| formula | symmetry | system | theory | ΔE_sub [eV] |
|---|---|---|---|---|
| In2GaSe3 | C2/m | Cd substituting for In (next to 1 In and 3 Se), 1 in 12 | rVV10 | 0.69 |
| tetragonal ScTi2Al4 | I4/mmm | W incorporated on the Ti sublattice, 1 out of 8 | r²SCAN | 0.29 |
| tetragonal Co4GaSe8 | I-4m2 | S incorporated on the Se sublattice (4-fold site), 1 out of 16 | GGA-PBEsol | -0.29 |
| Cr3Si-type Nb3Al | - | Mg incorporated on the Nb sublattice, 1 out of 24 | PET-OMat-S (machine-learned potential) | 0.53 |